Calculated properties

r2SCAN+rVV10 run on AgUCl6 (C2/m) finished: elastic stiffness constant C11 = 40.9 GPa, elastic stiffness constant C12 = 7.8 GPa, elastic stiffness constant C13 = 22.6 GPa, elastic stiffness constant C22 = 23.3 GPa, elastic stiffness constant C23 = 6.8 GPa, elastic stiffness constant C33 = 37.4 GPa